DFT results

We ran Boltzmann equation in r²SCAN on AgO4Se [C2/c, no. 15] (remark: without scattering by spins) and found that its lattice thermal conductivity anisotropy κ_max/κ_min at 300 K (r2SCAN) is 3.86, its minimum over directions of the r2SCAN lattice thermal conductivity (LTC) at 300 K is 1.16 W/(m K) and its r2SCAN BTE lattice thermal conductivity at 300 K, averaged over x, y and z is 2.87 W/(m K).
We ran DFT-PBEsol on CoMo15 [Pm-3m, no. 221] and found that its magnetic moment per atom is 0.09 μ_B/atom.
When Ba8O24Ta7 [P3m1, no. 156] is calculated with DFT-r2SCAN, the Ba 5d partial density of states at the Fermi level per eV per Ba atom is 0.029, the Ta 5d partial density of states at the Fermi level per eV per Ta atom is 0.51 and the O 2p partial density of states at the Fermi level per eV per O atom is 0.024.
When In4NiRuSr2 [Amm2, no. 38] is calculated with DFT-r2SCAN, the C44 is 27.7 GPa, the C55 is 28.8 GPa and the C66 is 51.7 GPa.
We ran DFT-r2SCAN on AgO4PSr [I-4, no. 82] and found that its cell volume per atom is 17.6 Å³ per atom.
When amorphous Si0.6Al0.4O1.8 on Ge is calculated with dielectric-dependent PBE0 (remark: a learned potential made the glass; this method failed its lab check), the computed energy gap of the insulator is 8.708 eV.
When Ag5La2Zn12 [R-3m, no. 166] is calculated with DFT-r2SCAN, the La 5d partial density of states at the Fermi level per eV per La atom is 1.15, the La 4f partial density of states at the Fermi level per eV per La atom is 0.11, the Ag 4d partial density of states at the Fermi level per eV per Ag atom is 0.044 and the Zn 3d partial density of states at the Fermi level per eV per Zn atom is 0.008.
When the CuGaSe2(110)/Si(100) interface, lattice match 3 is calculated with r²SCAN+rVV10, the W_sep is 1.20 J m-2, the shortest film–substrate distance is 2.30 Å and the interfacial dipole energy is 0.0974 eV.